First-principles data

According to r2SCAN+rVV10, CaHo2Te2Se2 (space group P2/m) (remark: 4f moments left out) has a net moment of 0.00 μB/formula unit. According to GAM, tetragonal Nb<sub>3</sub>Fe<sub>2</sub>Pd (space group P4/mmm) (remark: another spin order may be lower) has a net moment of 3.52 μB/formula unit. At the r2SCAN level, orthorhombic TiInBi (space group Ima2) shows a net moment of 0.00 μB/formula unit. At the r2SCAN level, LaPd2B2C (space group I4/mmm) shows a net moment of 0.00 μB/formula unit. According to r2SCAN, orthorhombic LiCaSi (space group Immm) has a net moment of 0.41 μB/formula unit. At the TASK level, rhombohedral Hf<sub>2</sub>CrMn<sub>3</sub> (space group R-3m) shows a net moment of 10.00 μB/formula unit. According to r2SCAN, HfFe6Be6 (space group Immm) has a net moment of 13.46 μB/formula unit. According to HSE12, tetragonal W<sub>2</sub>FePt<sub>9</sub> (space group P4/mmm) (remark: another spin order may be lower) has a net moment of 1.90 μB/formula unit. At the PBE+U level, orthorhombic Gd<sub>2</sub>Ru<sub>3</sub>Tl<sub>9</sub> (space group Cmcm) shows a net moment of 0.00 μB/formula unit. At the r2SCAN level, cubic NaHfRuH<sub>6</sub> (space group F-43m) shows a net moment of 0.00 μB/formula unit. According to PBE, monoclinic Hf<sub>2</sub>GeO<sub>6</sub> (space group C2/c) has a net moment of 0.00 μB/formula unit. At the r2SCAN+U level, monoclinic Fe<sub>2</sub>Cr<sub>3</sub>O<sub>12</sub> (space group P2<sub>1</sub>/c) shows a net moment of 0.00 μB/formula unit. At the vdW-DF2 level, tetragonal Sc<sub>2</sub>CoIn (space group P4/mmm) shows a net moment of 0.65 μB/formula unit. At the r2SCAN level, hexagonal HNiOCl (space group P6<sub>3</sub>mc) (remark: another spin order may be lower) shows a net moment of 2.0 μB/formula unit. At the r2SCAN+rVV10 level, suredaite (PbSnS<sub>3</sub>) shows a net moment of 0.00 μB/formula unit. At the PBEsol level, orthorhombic EuCaMgPAs (space group Cmc2<sub>1</sub>) (remark: another spin order may be lower) shows a net moment of 6.99 μB/formula unit. According to r2SCAN, Nb2Mo4Co7 (space group R3m) (remark: another spin order may be lower) has a net moment of 11.87 μB/formula unit. At the r2SCAN+rVV10 level, orthorhombic Ba<sub>3</sub>PdO<sub>4</sub> (space group Cmcm) shows a net moment of 0.00 μB/formula unit. At the PBEsol+SOC level, cubic SnFe<sub>3</sub> (space group Pm-3m) shows a net moment of 6.48 μB/formula unit. According to r2SCAN, antifluorite Li<sub>2</sub>Te has a net moment of 0.00 μB/formula unit. At the vdW-DF-cx level, 1T-HfSe<sub>2</sub> (space group P-3m1) shows a net moment of 0.00 μB/formula unit. At the r2SCAN level, α-Ta<sub>3</sub>Ge shows a net moment of 0.00 μB/formula unit. At the r2SCAN level, triclinic Na<sub>3</sub>LiO<sub>2</sub> (space group P-1) shows a net moment of 0.00 μB/formula unit. According to r2SCAN, tetragonal MgPt<sub>5</sub>Ge (space group P4/mmm) has a net moment of 0.00 μB/formula unit. At the r2SCAN+rVV10 level, trigonal SrHf(BO<sub>3</sub>)<sub>2</sub> (space group P-31c) shows a net moment of 0.00 μB/formula unit. At the r2SCAN level, orthorhombic Ce<sub>2</sub>ReC<sub>2</sub> (space group Pnma) shows a net moment of 0.00 μB/formula unit. At the r2SCAN level, monoclinic Hg<sub>2</sub>Mn<sub>2</sub>S<sub>3</sub>Te (space group Pm) shows a net moment of 0.00 μB/formula unit. According to r2SCAN, PtGeO3 (space group R-3) has a net moment of 0.00 μB/formula unit. At the r2SCAN level, hexagonal Ta<sub>2</sub>WC<sub>3</sub> (space group P6<sub>3</sub>/mmc) shows a net moment of 0.00 μB/formula unit. According to r2SCAN+rVV10, orthorhombic La<sub>2</sub>Sc<sub>2</sub>O<sub>5</sub> (space group Imma) has a net moment of 0.00 μB/formula unit. According to r2SCAN+U, cubic Li<sub>3</sub>MnO<sub>4</sub> (space group P-43m) has a net moment of 0.00 μB/formula unit. According to r2SCAN, orthorhombic Mg<sub>2</sub>SiO<sub>4</sub> (space group Pbam) has a net moment of 0.00 μB/formula unit.